Formula & Functional & Remark & Calculated insulator band gap [eV] \\
\hline
film of a-HfTiO4 on InGaAs2 & dielectric-dependent PBE0 & a learned potential made the glass; this method failed its lab check & 5.129 \\